Computed values

## cubic Sr$_3$SnO(110)/cubic ZnSe(110) stack
r2SCAN+rVV10 results
shortest interatomic distance across the interface: 2.46 angstrom
interface dipole: -2.17 eV

## cubic MgAl$_2$O$_4$(100)/tetragonal BaMoO$_4$(001) stack
r2SCAN+rVV10 results
shortest interatomic distance across the interface: 1.86 angstrom

## orthorhombic Y$_3$Ge$_5$(011)/orthorhombic InGaN$_2$(100) [wurtzite (11-20)] stack
r2SCAN+rVV10 results
shortest interatomic distance across the interface: 1.92 angstrom
interface dipole: 0.41 eV

## hcp Lu(0001)/zircon-type YVO$_4$(100) stack
r2SCAN+rVV10 results
shortest interatomic distance across the interface: 2.14 angstrom
interface dipole: -1.08 eV

## P63/mmc TiSe(10-10) on P21/c HfO2(11-1)
r2SCAN+rVV10 results
shortest interatomic distance across the interface: 2.07 angstrom
interface dipole: 0.84 eV

## orthorhombic YSi(001)/hexagonal CdS(10$\bar{1}$0) stack
r2SCAN+rVV10 results
shortest interatomic distance across the interface: 2.34 angstrom
interface dipole: -1.30 eV

## P4/mmm TiAl(001) on Pa-3 RuSe2(100)
r2SCAN+rVV10 results
shortest interatomic distance across the interface: 2.37 angstrom
interface dipole: 0.15 eV

## P3121 BeF2(10-10) on R-3c AlF3(11-20), fit 2
r2SCAN+rVV10 results
shortest interatomic distance across the interface: 1.53 angstrom

## orthorhombic Fe$_3$C(010)/perovskite YCrO$_3$(110) stack
r2SCAN+rVV10 results
shortest interatomic distance across the interface: 1.87 angstrom
interface dipole: -0.29 eV

## I4/mmm NbPd3(112) on R-3m KBiS2(10-14)
r2SCAN+rVV10 results
shortest interatomic distance across the interface: 2.34 angstrom

## L12 Ni$_3$Si(110)/orthorhombic LaInO$_3$(001) stack
r2SCAN+rVV10 results
shortest interatomic distance across the interface: 1.83 angstrom
interface dipole: 0.77 eV

## hexagonal Mn$_5$Ge$_3$(10$\bar{1}$0)/tetragonal AlInP$_2$(100) [zincblende (110)] stack
r2SCAN+rVV10 results
shortest interatomic distance across the interface: 2.29 angstrom
interface dipole: -0.13 eV

## cubic FeCo(110)/cubic InP(110) stack
r2SCAN+rVV10 results
shortest interatomic distance across the interface: 2.32 angstrom
interface dipole: 0.546 eV

## cubic BaMoO$_3$(110)/trigonal Cs$_2$PtC$_2$(10$\bar{1}$0) stack
r2SCAN+rVV10 results
shortest interatomic distance across the interface: 2.92 angstrom
interface dipole: 1.84 eV

## hexagonal LiPd(10$\bar{1}$0)/tetragonal SrMoO$_4$(001) stack
r2SCAN+rVV10 results
shortest interatomic distance across the interface: 1.92 angstrom
interface dipole: 0.936 eV

## hexagonal Ti$_2$AlC(0001)/tetragonal Cu$_2$CdSiTe$_4$(103) stack
r2SCAN+rVV10 results
shortest interatomic distance across the interface: 2.47 angstrom
interface dipole: 0.14 eV